Calculated properties

Zr_Si-V_O in low quartz (SiO2) was studied in HSE (remark: Zr_Si–v_O(+2) may not be converged), where its net spin moment (charge +2) equals 0 μB. Within HSE, N_O-Cu_i in baddeleyite-type HfO2 (remark: N_O–Cu_i(+5) may not be converged) is found to have a net spin moment (charge +5) of 1 μB. N_O-Si_Hf in hafnon (HfSiO4) was studied in HSE, where its net spin moment (charge +3) equals 0 μB, its net spin moment (charge +1) equals 0 μB, its net spin moment (charge 0) equals 1 μB, its net spin moment (charge -1) equals 0 μB, its net spin moment (charge -2) equals 1 μB and its net spin moment (charge -3) equals 0 μB. Within HSE, Ti_Ga-Zr_Ga in β-Ga2O3 is found to have a net spin moment (charge +2) of 0 μB and a net spin moment (charge +1) of 1 μB.